Computed values

[r²SCAN] K2Cu2TiS4 in P42/mcm, tetragonal: electrons per atom (filled shells, S 3p) = 4.9, band centre from the valence band top (filled shells, S 3p) = -3.04 eV